Simulation summary

## SrLa3Mg4 (Pmmm)
DFT (r2SCAN) results
E_above_hull: 26 meV atom⁻¹
cohesive energy per atom: 2.65 eV atom⁻¹
density of states at the Fermi energy: 0.91 per eV per atom
unenhanced Sommerfeld coefficient γ: 17.20 mJ/(mol K²)
ρ: 3.81 g/cc